Simulation summary

BeB₂O₄ (P2₁/m, no. 11) / the RPA on formation and cohesion (on r2SCAN's orbitals) / formation energy by the RPA: -2.74 eV per atom / cohesive energy by the RPA: 6.19 eV per atom